Computed values

| compound | symmetry | method | result |
|---|---|---|---|
| tetragonal Ca5 Si3 | I4/mcm | DFT (r2SCAN) | elastic compliance sum S11 + S12 at 0 K 11.4 1/TPa; S13 at 0 K -4.85 1/TPa; S33 at 0 K 20.3 1/TPa |
| alpha-BaCu2S2 | - | DFT (r2SCAN) | S11 at 0 K 16.2 1/TPa; S22 at 0 K 10.5 1/TPa; S33 at 0 K 10.3 1/TPa; S12 at 0 K -5.13 1/TPa; S13 at 0 K -5.23 1/TPa; S23 at 0 K -1.11 1/TPa |
| La7Mo7O30 | R-3 | r2SCAN+U | elastic compliance sum S11 + S12 at 0 K 4.56 1/TPa; S13 at 0 K -1.15 1/TPa; S33 at 0 K 4.45 1/TPa |
| SrGe4O9 | P321 | DFT (r2SCAN) | elastic compliance sum S11 + S12 at 0 K 5.72 1/TPa; S13 at 0 K -1.76 1/TPa; S33 at 0 K 5.94 1/TPa |
| hexagonal Au1 La1 Sb1 | P6_3/mmc | r2SCAN+rVV10 | elastic compliance sum S11 + S12 at 0 K 6.45 1/TPa; S13 at 0 K -3.15 1/TPa; S33 at 0 K 13.7 1/TPa |
| hexagonal Li1 O2 Ta1 | P6_3/mmc | DFT (r2SCAN) | elastic compliance sum S11 + S12 at 0 K 1.70 1/TPa; S13 at 0 K -0.27 1/TPa; S33 at 0 K 3.97 1/TPa |
| hexagonal Ga1 N1 Ti2 | P6_3/mmc | DFT (r2SCAN) | elastic compliance sum S11 + S12 at 0 K 3.01 1/TPa; S13 at 0 K -1.01 1/TPa; S33 at 0 K 3.99 1/TPa |